Cr1 Pd2 Pt1 [P4/mmm] by r²SCAN -> atomic volume 14.8 Å³/atom
Al12 Cu1 Ni1 [R3̄] by PBEsol -> atomic volume 15.2 Å³/atom
Ba1 Mo1 N3 [C2/m] by r²SCAN -> atomic volume 16.8 Å³/atom
K2 O12 Pt1 Pu3 [P1] by r²SCAN -> atomic volume 18.1 Å³/atom
Be2 S1 Se2 Zn1 [Cmc2₁] by PET-MAD-S 1.6 (machine-learned potential) -> atomic volume 17.9 Å³/atom
YNiAl5 [P4/mmm] by r²SCAN -> atomic volume 17.2 Å³/atom
La2 Rh4 Zn3 [Cmce] by r²SCAN -> atomic volume 17.9 Å³/atom
Cd6 S1 Se2 Te3 [Pmm2] by LDA -> atomic volume 29.9 Å³/atom
V4 W3 [I4/mmm] by PBEsol -> atomic volume 14.1 Å³/atom
As2 Cs1 Cu3 Rb2 [R3̄m] by r2SCAN+rVV10 -> atomic volume 27.1 Å³/atom
GaSb [P42/mnm] by AM05 -> atomic volume 30.5 Å³/atom
Hf1 Ni5 [P6/mmm] by r²SCAN -> atomic volume 12.3 Å³/atom
F4 Np1 O2 Tl2 [C2/m] by r2SCAN+U -> atomic volume 17.8 Å³/atom
Au1 Pd1 Sn8 [C222], (1,1) superlattice by PET-MAD-S 1.6 (machine-learned potential) -> atomic volume 24.9 Å³/atom
Mg4 Pt4 Sc5 [I4/m] by r²SCAN -> atomic volume 19.4 Å³/atom
Mg2Zn2Al [P4/mbm] by r²SCAN -> atomic volume 18.1 Å³/atom